Calculated properties

Calculations on NiAu<sub>4</sub>Cu<sub>5</sub> [P4/mmm, No. 123] with PBEsol yield a cell volume V (Z = 1) of 135.2 Å³ and a volume per atom of 13.52 Å³.